DFT results

Q: What does PBEsol give for HfO2: monoclinic HfO2 with 1 F, 3 O and 1 Si added, and 1 Hf removed, in charge state −1, structure 467b0a?
A: The ΔE vs. initial structure is -0.16 eV.

Q: What does PBEsol give for Si: the Si(001) surface with 1 Cl and 2 Ge added, structure c32b8b?
A: The ΔE vs. initial structure is -1.27 eV.